First-principles data

At the GGA-PBE level, LiNiFeF6 (C2/m, monoclinic) shows a volume per atom of 11.4 Å³/atom.